GaCe$_{6}$S$_{12}$ [No. 148] | r2SCAN+rVV10 (remark: the magnetic order is undecided) | maximum local magnetic moment: 0.56 μ_B | μ$_{0M}$: 0.08 T | abs(P(E$_{F}$)): 100 % | lowest energy among non-FM spin configurations, referenced to FM: 2 meV per magnetic atom
A15 SnNb$_{3}$ | r2SCAN (remark: the magnetic order is undecided) | maximum local magnetic moment: 0.10 μ_B | μ$_{0M}$: 0.08 T | abs(P(E$_{F}$)): 19 % | lowest energy among non-FM spin configurations, referenced to FM: 2 meV per magnetic atom
Mn$_{4}$ZrSi$_{2}$ [No. 136] | r2SCAN | maximum local magnetic moment: 2.83 μ_B | μ$_{0M}$: 0.00 T | abs(P(E$_{F}$)): 0.00 % | lowest energy among non-FM spin configurations, referenced to FM: -202 meV per magnetic atom
Al$_{2}$GdLaO$_{6}$ [No. 155] | r2SCAN (remark: the magnetic order is undecided) | maximum local magnetic moment: 6.88 μ_B | μ$_{0M}$: 0.77 T | lowest energy among non-FM spin configurations, referenced to FM: 0.0 meV per magnetic atom